First-principles data

We ran r2SCAN+rVV10 on BaSrZnSe3 (No. 62) and found that its elastic constant (C44) is 22.0 GPa, its elastic constant (C55) is 29.5 GPa and its elastic constant (C66) is 26.0 GPa. When Ru3Pt (No. 187) is calculated with r2SCAN meta-GGA, the elastic constant (C11) is 560 GPa, the elastic constant (C12) is 197 GPa, the elastic constant (C13) is 193 GPa, the elastic constant (C33) is 543 GPa and the elastic constant (C44) is 111 GPa. When Pd7InSb2 (No. 139) is calculated with r2SCAN meta-GGA, the elastic constant (C11) is 168 GPa, the elastic constant (C12) is 127 GPa, the elastic constant (C13) is 125 GPa, the elastic constant (C33) is 183 GPa, the elastic constant (C44) is 63.0 GPa and the elastic constant (C66) is 62.5 GPa. We ran r2SCAN meta-GGA on La2YAg (No. 139) and found that its elastic constant (C11) is 64.0 GPa, its elastic constant (C12) is 31.7 GPa, its elastic constant (C13) is 24.0 GPa, its elastic constant (C33) is 51.0 GPa, its elastic constant (C44) is 25.7 GPa and its elastic constant (C66) is 21.8 GPa. When K2Na3InO4 (No. 58) is calculated with r2SCAN meta-GGA, the elastic constant (C44) is 22.0 GPa, the elastic constant (C55) is 32.9 GPa and the elastic constant (C66) is 22.9 GPa. We ran r2SCAN meta-GGA on Ba7Ru4O15Br2 (R-3m) and found that its elastic constant (C11) is 129 GPa, its elastic constant (C12) is 45.5 GPa, its elastic constant (C13) is 32.6 GPa, its elastic constant (C33) is 96.1 GPa, its elastic constant (C44) is 16.6 GPa and its elastic constant (C14) is 1.3 GPa. When CsC4O2N2H3S (C2/m) is calculated with r2SCAN meta-GGA, the elastic constant (C46) is -3.9 GPa. We ran r2SCAN meta-GGA on calciborite (calcium metaborate) (No. 56) and found that its elastic constant (C11) is 235 GPa, its elastic constant (C12) is 102 GPa, its elastic constant (C13) is 72.9 GPa, its elastic constant (C22) is 132 GPa, its elastic constant (C23) is 47.1 GPa and its elastic constant (C33) is 338 GPa.